Calculated properties

PBEsol predicts that monoclinic Lu4S5O [C2, No. 5] has a unit-cell volume of 421.3 Å³ and a number of atoms in the cell of 20.
r2SCAN gives monoclinic Nd2VO4(PO4) [Pc, No. 7] a unit-cell volume of 308.2 Å³, a number of formula units Z of 2 and a volume per atom of 12.84 Å³.